Computed values

LaCdSnH (space group P4/nmm) was studied in r²SCAN, where its volume of the conventional unit cell equals 169.5 Å³ and its number of formula units Z equals 2.

mercury(II) telluride (space group P6_3/mmc) was studied in r2SCAN+D4, where its conventional cell volume (8 atoms) equals 225.1 Å³ and its volume per atom equals 28.14 Å³.

Within r2SCAN+rVV10, LaBi2O4Cl (space group P4/mmm) is found to have a volume of the unit cell (Z = 1) of 140.6 Å³ and a volume per atom of 17.57 Å³.

Os4Si3 (space group Pnma) was studied in GGA-PBEsol, where its unit cell volume (28 atoms) equals 362.3 Å³.